Computed values

formula	space group	method	unit cell volume (24 atoms) [Å³]
ordered Sn0.25Si0.25Ge0.5	Cm	r2SCAN	591.7